r²SCAN+rVV10 gives Sc2RuIn (space group P4/mmm) a volume of the conventional unit cell (Z = 1) of 76.40 Å³.
r2SCAN meta-GGA gives Ge1 Si5 Sn2 (space group Cm) a unit cell volume of 379.8 Å³, a number of atoms in the cell of 16 and a volume per atom of 23.74 Å³.
DFT (PBEsol) gives I6 In1 K2 Sc1 (space group R3) a volume of the conventional unit cell (hexagonal axes, 30 atoms) of 1277 Å³.
r²SCAN+U gives bismuth nickel manganese oxide (space group R$\bar{3}$) a volume of the unit cell (hexagonal axes, Z = 3) of 354.0 Å³ and a volume per atom of 11.80 Å³.
SevenNet-0 (machine-learned potential) gives MnCo2Ni (space group P3m1) a unit cell volume (Z = 1) of 42.34 Å³ and a volume per atom of 10.58 Å³.
DFT (PBE) predicts that Al5 Mo1 (space group P6$_3$22) has a cell volume (12 atoms) of 185.8 Å³ and a volume per atom of 15.48 Å³.
r2SCAN meta-GGA gives CsCo2O(BO3) (space group P-62c) a conventional cell volume of 234.7 Å³ and a number of atoms in the cell of 16.
PET-OMAD-S (machine-learned potential) gives As2 Hf1 Mo1 (space group Imm2) a unit cell volume of 138.9 Å³ and a number of atoms in the cell of 8.
PET-OMAD-S (machine-learned potential) gives Mg4In3Ga (space group P4/mmm) a unit cell volume of 172.0 Å³, a number of atoms in the cell of 8 and a volume per atom of 21.50 Å³.
DFT (PBE) predicts that As1 Cd1 Na1 (space group Pnma) has a unit cell volume (12 atoms) of 281.3 Å³ and a volume per atom of 23.44 Å³.
CHGNet 0.3.0 (machine-learned potential) predicts that Mo1 O9 W2 (space group P$\bar{3}$m1) has a cell volume (12 atoms) of 172.3 Å³.
r2SCAN meta-GGA predicts that K1 O1 Rb1 (space group P4/nmm) has a unit cell volume (Z = 4) of 276.4 Å³.
HSE06 hybrid DFT predicts that Ag1 Au1 Ba2 O4 (space group C2/m) has a cell volume (Z = 2) of 285.2 Å³.
DFT (PBE) predicts that Ca3 F8 Pb1 (space group Cmmm) has a volume of the conventional unit cell (24 atoms) of 358.3 Å³ and a volume per atom of 14.93 Å³.
r²SCAN+U predicts that Cu1 Ni2 O3 (space group Cmcm) has a unit cell volume (24 atoms) of 226.8 Å³.
DFT (PBEsol) gives Ir1 Ni2 Sb6 (space group P$\bar{3}$1m) a unit cell volume of 190.7 Å³, a number of formula units Z of 1 and a volume per atom of 21.18 Å³.
r2SCAN meta-GGA predicts that TlCuCdTe2 (space group Pnma) has a volume of the unit cell of 565.8 Å³, a number of atoms in the cell of 20 and a volume per atom of 28.29 Å³.
TM gives Ru1 Sn1 (space group Pm$\bar{3}$m) a volume of the unit cell of 32.81 Å³, a number of formula units Z of 1 and a volume per atom of 16.40 Å³.
r²SCAN+U predicts that type-d potassium trifluorocuprate(II) has a volume of the unit cell (Z = 2) of 133.2 Å³.
r2SCAN meta-GGA predicts that Pd1 Sb4 V3 (space group Cmcm) has a volume of the unit cell of 667.2 Å³ and a number of atoms in the cell of 32.
DFT (PBEsol) gives Bi1 Ga1 Te2 (space group R$\bar{3}$m) a unit cell volume (hexagonal axes) of 355.5 Å³ and a number of atoms in the cell of 12.
r2SCAN meta-GGA gives Ru1 Zn5 (space group Immm) a conventional cell volume (12 atoms) of 162.8 Å³.
DFT (PBE) predicts that Mn2 Pt1 Rh1 (space group P4/mmm) has a unit-cell volume (Z = 1) of 55.88 Å³.
DFT (PBEsol) predicts that MgCd2Se2Te (space group Cmc21) has a unit-cell volume (Z = 4) of 705.1 Å³.